When Sr5ZnIn4 (space group P4/mmm, #123) is calculated with r²SCAN, the cell volume V is 326.4 Å³ and the number of formula units Z is 1.

When K2NiMnCl6 (space group P4/mmm, #123) is calculated with r2SCAN+U, the unit cell volume is 238.5 Å³ and the number of formula units Z is 1.